DFT results

Task: estimate the r²SCAN result for SrCuZn(PO₄)₂ (P-1, triclinic).
Answer: elastic constant (C44) 56.3 GPa, elastic constant (C55) 45.8 GPa, elastic constant (C66) 51.4 GPa, elastic constant (C14) 8.8 GPa, elastic constant (C15) 25.6 GPa and elastic constant (C16) 9.1 GPa

In the lab, RuO2 (P42/mnm) shows a work function of 4.8 eV.
Q: What does r²SCAN give for ruthenia(100) surface (Pa-3, cubic)?
A: The work function is 5.2 eV.

Q: What does r²SCAN give for BaCaBiAmO₆ (P-1, triclinic)?
A: The formation energy is -2.5 eV/atom.

Task: estimate the HSE06+BSE result for C₇H₅F₂NO (P2₁, monoclinic) (under 4 GPa).
Answer: binding energy of the lowest direct exciton 1.703 eV and refractive index at 589 nm with excitons 1.961

Task: estimate the r2SCAN + SOC result for electrons in BaTl₂ (P6₃/mmc, hexagonal) (remark: The undoped crystal's own electrons and holes change the coefficient by 10 μV/K or more up to 10²⁰ per cm³ at 300 K, up to 10²¹ at 600 K and up to 10²¹ at 900 K, and the second set's often at heavier doping and lower temperature too. Those values hang on the overlap, and on giving electrons and holes the same relaxation time. r2SCAN can close a real gap. HSE06 gives these bands no gap).
Answer: highest power factor over relaxation time (300 K) 23 ×10¹⁰ W/(m K² s), highest power factor over relaxation time (600 K) 46 ×10¹⁰ W/(m K² s) and highest power factor over relaxation time (900 K) 54 ×10¹⁰ W/(m K² s)

Q: What does HLE17 give for C5H10N2O6 (P21) (at 6 GPa)?
A: The calculated band gap is 5.2 eV.

Task: estimate the r²SCAN result for La₃CoIn (Pm-3m, cubic).
Answer: states at the Fermi level per eV per atom of its element (La 5d) 0.66, states at the Fermi level per eV per atom of its element (La 4f) 0.11, states at the Fermi level per eV per atom of its element (Co 3d) 0.28, states at the Fermi level per eV per atom of its element (In 5s) 0.013 and states at the Fermi level per eV per atom of its element (In 5p) 1.13

Task: estimate the r²SCAN result for amorphous Co63Ni23Hf14 (remark: a learned potential made the glass; some cells are partly ordered).
Answer: harmonic heat capacity (100 K) 0.195 J/(g K), harmonic heat capacity (150 K) 0.253 J/(g K), harmonic heat capacity (200 K) 0.282 J/(g K), harmonic heat capacity (250 K) 0.297 J/(g K), harmonic heat capacity (300 K) 0.306 J/(g K) and harmonic heat capacity (400 K) 0.316 J/(g K)

Q: What does PET-MAD-S 1.6 (machine-learned potential) give for Hf₆W₃Pd₂Au (Cmmm, orthorhombic)?
A: The transverse speed of sound in a polycrystal is 1.863 km/s and the elastic Debye temperature is 236.1 K.

Task: estimate the r2SCAN+rVV10 result for Cs₅S₂F (C2/c, monoclinic).
Answer: mean Bader charge (Cs) 0.77 e, mean Bader charge (S) -1.48 e and mean Bader charge (F) -0.89 e

Q: What does r2SCAN+rVV10 give for CsBi₂Cl₇ (Cmmm, orthorhombic)?
A: The nearest neighbours (Bi–Cl) is 2.71 Å and the nearest neighbours (Cs–Cl) is 3.67 Å.

Q: What does r2SCAN, from the optical spectrum give for Fe₃Ir₅ (Cmmm, orthorhombic)?
A: The plasma energy of the free electrons is 3.25 eV.

Q: What does r2SCAN+rVV10 give for Ag₂CuSbO₄ (C2/m, monoclinic)?
A: The density is 7.44 g/cm³, the energy above competing phases is 27 meV/atom, the cohesive energy is 4.00 eV/atom and the states at Fermi level is 0.04 per eV per atom.

Q: What does r²SCAN give for Sc2HfTe4 (Cmmm) (-1% biaxial strain in the (001) plane)?
A: The lowest optical phonon at the zone centre (negative if imaginary) is 43.02 cm⁻¹.

Task: estimate the r²SCAN result for Li₂AcPO (Cmcm, orthorhombic).
Answer: electron density of states mass 0.66 m_e, effective density of conduction states at 300 K 1.3e+19 per cm³, distance to the next conduction band 2.05 eV, hole mass 0.56 m_e, hole density of states mass 0.91 m_e and effective density of valence states at 300 K 2.2e+19 per cm³

Task: estimate the r2SCAN+U result for NbVO4 (P2/c).
Answer: rms displacement at 298 K (Nb, a) 0.063 Å, rms displacement at 298 K (Nb, b) 0.059 Å, rms displacement at 298 K (Nb, c) 0.057 Å, rms displacement at 298 K (V, a) 0.061 Å, rms displacement at 298 K (V, b) 0.064 Å and rms displacement at 298 K (V, c) 0.059 Å